Simulation summary

IrPd2Al2Sb (space group #129) / PBEsol / total magnetic moment 0.00 μB/formula unit
Na2AsTe2 (space group P212121) / r2SCAN+rVV10 / magnetic moment per formula unit 0.00 μB
InGaSe3S2 (space group P1) / r2SCAN+rVV10 / total magnetic moment per formula unit 0.00 μB
ScWO4 (space group #13) / r2SCAN+U / total magnetic moment 0.00 μB per formula unit
Hg2GeBi4 (space group #139) / r2SCAN+rVV10 / magnetic moment 0.00 μB per formula unit
Zr3C (space group #62) / r²SCAN (remark: the magnetic order is undecided) / net magnetic moment 0.61 μB per formula unit
Hf2VS4Te2 (space group #156) / r²SCAN (remark: another spin order may be lower) / total magnetic moment 1.23 μB/formula unit
GdNbO4 (space group I41/amd) / r²SCAN (remark: other calculations of this phase find no net moment) / net moment per formula unit 7.00 μB
Fe2PtAl3 (space group P4/mmm) / r²SCAN / magnetic moment per formula unit 0.29 μB
Li8PbBi2ZnO12 (space group #3) / r²SCAN / net magnetic moment 0.00 μB per formula unit
Hf2Nb2Si4Sb2TeS (space group #99) / r²SCAN / total spin moment 0.00 μB/formula unit
MnAuSe2 (space group #166) / r²SCAN / total spin moment per formula unit 0.00 μB